At the DFT-r2SCAN level, NiRuZnGa (Pmmm) shows a mean Bader effective charge Q_B of Ni of -0.20 e, a mean Bader effective charge Q_B of Ru of -0.56 e, a mean Bader effective charge Q_B of Zn of 0.34 e and a mean Bader effective charge Q_B of Ga of 0.43 e.
At the r²SCAN+rVV10 level, Hf4Pt3Ag (Pm) shows a ΔH_f of -0.88 eV/atom.